## Pr<sub>2</sub>O<sub>2</sub>S(11-20) (P-3m1, no. 164), 3.9-Å-thick slab
GGA-PBEsol results
surface energy: 1.0 J/m2

## Co3Ni5 (P2/m), (21-1) surface
r²SCAN results
surface energy: 2.2 J/m2

## magnesium palladium antimonide (Mg<sub>5</sub>Pd<sub>5</sub>Sb) (R3m, no. 160), (0001) facet
r2SCAN+rVV10 results
surface energy: 0.8 J/m2

## potassium strontium iodide (K<sub>4</sub>SrI<sub>6</sub>) (R-3c, no. 167), (10-10) facet
r2SCAN+rVV10 results
surface energy: 0.2 J/m2

## cesium sodium telluride (Cs<sub>3</sub>NaTe<sub>4</sub>) (Immm, no. 71), (112) facet
r2SCAN+rVV10 results
surface energy: 0.2 J/m2

## Li<sub>4</sub>CoNi<sub>2</sub>CuSn<sub>4</sub>(10-1) (P2<sub>1</sub>/m, no. 11)
r²SCAN results
surface energy: 0.8 J/m2

## Er<sub>2</sub>CoSbI<sub>2</sub>(10-14) (P3m1, no. 156), spin-restricted
r2SCAN+rVV10 results
remark: perhaps lowered by a distortion
surface energy: 0.6 J/m2

## ErPdP (Pnma), (100) surface, ending in Er over Pd
r²SCAN results
surface energy: 1.7 J/m2